First-principles data

Crystal	Space group	Functional	Result
Re3BeAlSi4	C2, no. 5	DFT (r2SCAN)	unit-cell volume (18 atoms) 228.2 Å³
ordered Al0.25In0.75Sb	P-43m, no. 215	SCAN+rVV10	unit-cell volume 263.5 Å³; number of atoms in the cell 8
Hf2ZrAgN	P4/mmm	r2SCAN-L	cell volume (Z = 1) 86.89 Å³
TiTaNbC3	I4mm, no. 107	MACE-MPA-0 (machine-learned potential)	cell volume (12 atoms) 131.2 Å³
ZrTiSi2	Pmc21	DFT (PBEsol)	volume of the unit cell (8 atoms) 128.0 Å³
InGa5N6	Pmc21, no. 26	DFT (r2SCAN)	unit cell volume (24 atoms) 287.8 Å³; volume per atom 11.99 Å³
BAlNAs	R3m, no. 160	BEEF-vdW	conventional cell volume (hexagonal axes, Z = 6) 316.7 Å³
SnMo3Se2Te6	P3m1	r2SCAN+rVV10	cell volume (Z = 1) 309.0 Å³; volume per atom 25.75 Å³
Ba10ThTe24	P422	r2SCAN+rVV10	volume of the unit cell 1347 Å³; number of atoms in the cell 35
Pd3PtAl4	I4/mmm	DFT (r2SCAN)	cell volume 228.0 Å³; number of atoms in the cell 16
CoNiSn2	P21/m, no. 11	DFT (r2SCAN)	unit cell volume 130.1 Å³; number of formula units Z 2
Zn(IO3)2	P3, no. 143	r2SCAN+rVV10	cell volume V 124.6 Å³; number of formula units Z 1
CaCdSe2	Pmn21, no. 31	DFT (r2SCAN)	volume of the unit cell (80 atoms) 2205 Å³
CsHfF3	Pm-3m	CHGNet 0.3.0 (machine-learned potential)	cell volume (Z = 1) 90.88 Å³
In5Ga3Te2Se2S4	P3m1, no. 156	PET-OMAD-S+D3(BJ) (machine-learned potential)	unit cell volume 406.3 Å³; number of formula units Z 1; volume per atom 25.40 Å³
CaRu2BSi2	P4/mmm, no. 123	DFT (PBEsol)	conventional cell volume (6 atoms) 88.40 Å³
Mg15MnSe16	Im-3m, no. 229	DFT (r2SCAN)	unit cell volume (64 atoms) 1311 Å³
SrZrN2	R-3m, no. 166	r2SCAN+rVV10	unit-cell volume (hexagonal axes, 12 atoms) 173.5 Å³
V2Pb	I4/mmm, no. 139	DFT (PBEsol)	unit cell volume 97.45 Å³; number of formula units Z 2
ordered Ta0.5Nb0.5Se4	P422, no. 89	DFT (PBEsol)	unit cell volume (10 atoms) 220.2 Å³
LiBC	P63/mmc, no. 194	SevenNet-l3i5 (machine-learned potential)	unit cell volume 46.00 Å³; number of formula units Z 2
Sc6Co8Ni8Si7	Fm-3m, no. 225	DFT (r2SCAN)	conventional cell volume (116 atoms) 1471 Å³; volume per atom 12.68 Å³
CoNi2In	I-4m2	rMS-RPBEl	cell volume V 103.3 Å³; number of formula units Z 2
Y2Hf4O11	C2, no. 5	DFT (PBE)	cell volume V 419.9 Å³; number of formula units Z 2